crystal & space group & method & remark & result \\
\hline
InAlS$_{2}$ & I4/mcm, #140 & r²SCAN+rVV10 & - & unit cell volume 357.4 Å³; number of formula units Z 4; volume per atom 22.34 Å³ \\
PdHg2Zn2 & R-3m & PBEsol+SOC & - & unit-cell volume (hexagonal axes) 247.6 Å³; number of formula units Z 3 \\
As3Se2 & C2/m & r²SCAN+D3(BJ) & doubtful: the cells may differ in a second way, such as a distortion that only some of them made, so their differences needn't come from the stated change & unit-cell volume 218.9 Å³; number of atoms in the cell 10 \\
ordered Hf$_{0.5}$Zr$_{0.5}$SiO$_{4}$ & I-4m2, #119 & DFT (PBE) & - & cell volume (24 atoms) 266.8 Å³ \\
BiGa$_{3}$N$_{4}$ & Pmm2, #25 & DFT (PBEsol) & - & cell volume V (8 atoms) 105.8 Å³ \\
WOCl2 & C2/m & r²SCAN+rVV10 & - & cell volume V 302.4 Å³; number of atoms in the cell 16; volume per atom 18.90 Å³ \\
SrCuSb & P4/nmm, #129 & DFT (r2SCAN) & - & unit cell volume (6 atoms) 154.0 Å³; volume per atom 25.67 Å³ \\
Sr$_{16}$BiSc$_{15}$O$_{40}$ & Cm, #8 & DFT (r2SCAN) & - & cell volume (144 atoms) 2114 Å³; volume per atom 14.68 Å³ \\
La2Ni3OsSi4 & P-4m2 & DFT (r2SCAN) & - & volume of the conventional unit cell (Z = 1) 164.1 Å³; volume per atom 16.41 Å³ \\
Ga$_{2}$BiAsO$_{8}$ & Cmmm, #65 & SevenNet-0 (machine-learned potential) & - & conventional cell volume 267.7 Å³; number of atoms in the cell 24; volume per atom 11.15 Å³ \\
CdCl2 & R-3m & PBE+D3(BJ) & - & cell volume (hexagonal axes, 9 atoms) 225.1 Å³; volume per atom 25.01 Å³ \\
NaInSe$_{2}$ & I-42d, #122 & hybrid DFT (HSE06) & - & unit cell volume (16 atoms) 491.3 Å³; volume per atom 30.71 Å³ \\
Cu$_{2}$BeCl$_{4}$ & I-42m, #121 & DFT (r2SCAN) & - & cell volume 280.4 Å³; number of formula units Z 2 \\
CoPdB$_{2}$ & Amm2, #38 & hybrid DFT (HSE06) & - & volume of the unit cell 71.24 Å³; number of formula units Z 2 \\
WNbSe$_{2}$Te$_{2}$ & P-6m2, #187 & PBE+D3(BJ) & - & conventional cell volume (6 atoms) 134.8 Å³ \\
La$_{4}$C$_{4}$S$_{3}$O & Cm, #8 & DFT-LDA & - & unit cell volume (Z = 2) 491.3 Å³; volume per atom 20.47 Å³ \\
NbW$_{3}$C$_{2}$N$_{2}$ & Pmm2, #25 & PET-OMat-S (machine-learned potential) & - & conventional cell volume (8 atoms) 85.46 Å³ \\
YB$_{4}$ & P4/mbm, #127 & DFT (r2SCAN) & - & volume of the conventional unit cell 202.8 Å³; number of formula units Z 4 \\
Ta3Pd & Pm-3n & DFT-LDA & - & volume of the unit cell (8 atoms) 132.9 Å³ \\
NpB2Ge & R-3m & DFT (PBEsol) & - & volume of the conventional unit cell (hexagonal axes) 550.8 Å³; number of formula units Z 9; volume per atom 15.30 Å³ \\
VSiGe & P3$_{1}$12, #151 & PET-OMat-S (machine-learned potential) & - & volume of the conventional unit cell (Z = 3) 123.9 Å³ \\
vacancy-ordered double perovskite Cs$_{2}$SnCl$_{6}$ & Fm-3m, #225 & DFT (PBE) & - & volume of the unit cell (Z = 4) 1207 Å³ \\
Hf$_{2}$SnS$_{4}$Se$_{2}$ & P-3m1, #164 & r²SCAN+D3(BJ) & - & cell volume V 212.3 Å³; number of atoms in the cell 9 \\
InAlSb$_{2}$ & Pmm2, #25 & DFT (PBEsol) & - & cell volume V 381.0 Å³; number of formula units Z 3 \\
Al5PAs4 & I-4m2 & GFN1-xTB (tight binding) & - & unit cell volume 431.8 Å³; number of atoms in the cell 20; volume per atom 21.59 Å³ \\
GeCl$_{2}$ & P2$_{1}$2$_{1}$2$_{1}$, #19 & rVV10 & - & unit cell volume (12 atoms) 323.9 Å³ \\
Ag5V2O8 & P-4 & DFT (r2SCAN) & - & volume of the conventional unit cell (15 atoms) 220.5 Å³ \\
SnSi$_{4}$C$_{3}$Ge$_{2}$ & R3m, #160 & rev-vdW-DF2 & - & unit cell volume (hexagonal axes, 30 atoms) 447.8 Å³; volume per atom 14.93 Å³ \\
YBi$_{3}$Ta$_{12}$O$_{36}$ & Cm, #8 & r²SCANh & - & unit cell volume 1321 Å³; number of atoms in the cell 104 \\
SrPbF$_{4}$ & R-3m, #166 & SevenNet-l3i5 (machine-learned potential) & - & conventional cell volume (hexagonal axes) 312.6 Å³; number of atoms in the cell 18 \\
SrC$_{2}$ & C2/m, #12 & DFT (r2SCAN) & - & volume of the conventional unit cell 232.8 Å³; number of formula units Z 4 \\
Mg3Mn2Ga7 & C2/c & DFT (r2SCAN) & - & cell volume V (Z = 4) 842.9 Å³ \\